## Nb₄Co₄Si₇ (space group I4/mmm)
r²SCAN results
isochoric heat capacity (50 K): 34 J/(mol K)
isochoric heat capacity (100 K): 142 J/(mol K)
isochoric heat capacity (200 K): 273 J/(mol K)
isochoric heat capacity (298 K): 321 J/(mol K)
isochoric heat capacity (600 K): 360 J/(mol K)
isochoric heat capacity (1000 K): 369 J/(mol K)

## amorphous Si78Zr22 oxynitride with 55% N
r2SCAN+rVV10 results
remark: a learned potential made the glass
vibrational entropy at 300 K: 1.55 k_B per atom
zero-point energy: 100 meV/atom

## CaHgO₂ (space group R3̄m)
r²SCAN results
entropy at 298.15 K: 107.84 J/(mol K)

## Ta₃Pd₃Te₁₄ (space group P2₁/m)
r2SCAN+rVV10 results
cohesive energy: 4.04 eV/atom
states at Fermi level: 0.34 per eV per atom
unenhanced Sommerfeld coefficient: 16.2 mJ/(mol K²)
density: 8.04 g/cm³
formation energy with spin-orbit coupling: -0.366 eV/atom

## Mg5RhIn2 (space group I4/mmm)
r²SCAN results
energy above hull: 90 meV/atom
cohesive energy: 2.54 eV/atom
states at Fermi level: 0.32 per eV per atom
unenhanced Sommerfeld coefficient: 6.08 mJ/(mol K²)
density: 4.74 g/cm³

## RuIr₃ (space group I4/mmm)
PBEsol+DMFT results
electronic heat capacity coefficient γ: 9.064 mJ/(mol K²)

## Y₆NiS₄ (space group Cmcm)
r²SCAN results
energy above hull: 6 meV/atom
cohesive energy: 5.48 eV/atom
states at Fermi level: 0.46 per eV per atom
unenhanced Sommerfeld coefficient: 11.9 mJ/(mol K²)
density: 4.84 g/cm³

## Ti₂Mn₂Ir₂AlSi (space group P4̄m2)
r²SCAN results
energy above hull: 67 meV/atom
cohesive energy: 5.52 eV/atom
states at Fermi level: 0.06 per eV per atom
unenhanced Sommerfeld coefficient: 1.20 mJ/(mol K²)
density: 10.17 g/cm³
formation energy with spin-orbit coupling: -0.721 eV/atom